{"formula": "RuPdSi4 (ruthenium palladium silicide)", "sg": "R-3m", "case": "neutral V_Ru defect, vs. pure elements, 24 atoms/cell", "xc": "r2SCAN meta-GGA", "formation energy [eV]": 1.75}
{"formula": "NaLiNb2N4", "sg": "R-3m", "xc": "DD-r2SCANH with spin-orbit coupling", "theoretical band gap [eV]": 1.85}
{"formula": "Rb2Sr2W3O12", "sg": "C2", "xc": "r2SCAN, of the electrons alone, at long wavelengths", "refractive index": 1.646, "birefringence": 0.047}
{"formula": "CuNbF6", "sg": "C2/m", "xc": "r2SCAN meta-GGA", "theoretical band gap [eV]": 0.80}
{"formula": "tetragonal ZrH2", "observed": "density = 5.6 g/cm³ (298 K), cohesive energy = 4.19 eV per atom", "xc": "r2SCAN meta-GGA", "density [g/cm³]": 5.64, "cohesive energy [eV/atom]": 4.09, "states at Fermi level [per eV per atom]": 0.18}
{"formula": "HgF2 (mercury fluoride)", "sg": "Fm-3m", "xc": "optB88-vdW", "theoretical smallest direct gap [eV]": 1.252}
{"formula": "HgNiF6 (mercury nickel fluoride)", "sg": "R-3", "xc": "r2SCAN meta-GGA", "density [g/cm³]": 6.16, "cohesive energy [eV/atom]": 3.00}
{"formula": "BiTeCl", "sg": "P63mc", "xc": "r2SCAN+rVV10", "net magnetic moment [μB/atom]": 0.00}